DFT results

r2SCAN gives the Te 3d core level of Y7Au2Te2 (Imm2) (reference: NiTe2, in space group 164) a binding energy relative to the Fermi level of 573.44 eV, a shift in binding energy of 0.82 eV, an initial-state component of the XPS chemical shift of 0.13 eV and a final-state relaxation component of ΔBE of 0.69 eV.

HSE06 + spin-orbit coupling gives holes in CsYZnSe$_{3}$ (Cmcm) a Seebeck coefficient S at T = 300 K and doping concentration 1e+18 cm⁻³ of 475 μV K⁻¹, a Seebeck coefficient S at T = 300 K and doping concentration 1e+19 cm⁻³ of 283 μV K⁻¹, a Seebeck coefficient S at T = 300 K and doping concentration 1e+20 cm⁻³ of 125 μV K⁻¹ and a Seebeck coefficient S at T = 300 K and doping concentration 1e+21 cm⁻³ of 30 μV K⁻¹.

Experiment gives unstrained TiC (cubic, Fm-3m) a density of 4.93 g/cm³ (293 K). r2SCAN gives rock salt titanium carbide (-1% uniaxial strain along [110]) a mass per unit volume of 4.917 g/cm³, a mean nearest-neighbour distance of 2.158 Å, a shortest bond length from C to its first coordination sphere of 2.158 Å, a distance from C to its farthest first-shell neighbor of 2.171 Å and an average transverse strain of 0.218 %.

In the lab, Zn(N3)2 (phase not stated) shows a formation enthalpy of 52 kcal/mol, or 0.322 eV/atom (298.15 K). r2SCAN+rVV10 gives zinc azide (P2$_{1}$/c) a ΔE$_{f}$ of 0.35 eV atom⁻¹.

r2SCAN + spin-orbit coupling gives holes in Cd$_{2}$BeO$_{3}$ (Cmc2$_{1}$) (remark: The undoped crystal's own electrons and holes change the coefficient by 10 μV/K or more up to 10¹⁸ per cm³ at 900 K, and the second set's often at heavier doping and lower temperature too. Those values hang on the gap, and on giving electrons and holes the same relaxation time. r2SCAN usually makes a gap too narrow. HSE06 gives these bands a gap of 2.15 eV) a Seebeck coefficient S at T = 600 K and doping concentration 1e+18 cm⁻³ of 762 μV K⁻¹, a Seebeck coefficient S at T = 600 K and doping concentration 1e+19 cm⁻³ of 564 μV K⁻¹, a Seebeck coefficient S at T = 600 K and doping concentration 1e+20 cm⁻³ of 366 μV K⁻¹ and a Seebeck coefficient S at T = 600 K and doping concentration 1e+21 cm⁻³ of 174 μV K⁻¹.

r2SCAN predicts that ScNb$_{2}$Mn$_{9}$ (C2/m) has a log-log slope of magnetic moment versus volume of 1.42 and a hydrostatic bulk modulus of 80.1 GPa.

r2SCAN gives Cs2BeF4 (Pnma) an energy above the ground-state hull of 0.0 meV/atom, a cohesive energy E$_{c}$ of 4.55 eV atom⁻¹ and a mass per unit volume of 4.36 g/cm³.

r2SCAN+rVV10 shifted to the HSE06 gap gives CdC$_{6}$O$_{4}$Cl$_{2}$·3H$_{2}$O (C2/c) a static index of refraction (electronic only) of 1.87, a high-frequency dielectric constant ε$_{∞}$ of 3.51, a RI at 589 nm of 2.03, a double refraction at long wavelengths of 0.399, an optical anisotropy Δn (589 nm) of 0.559 and a direct-transition absorption onset at α = 1 × 10⁴ cm⁻¹ of 2.27 eV.

r2SCAN+U gives NiMoO$_{3}$ (P$\bar{1}$) an atomic volume of 10.8 Å³/atom.

HSE06 predicts that MnFe$_{2}$P (I$\bar{4}$) has a calculated E$_{gap}$ of 0.00 eV.

PET-OMAD-S (machine-learned potential) gives Al$_{3}$PAs$_{2}$ (P3m1) (-1% uniaxial strain along [1-100]) an atomic volume of 21.9 Å³/atom.

HSE06 gives Y$_{4}$MnFe$_{2}$AlO$_{12}$ (P2$_{1}$/c) a calculated E$_{gap}$ of 2.79 eV.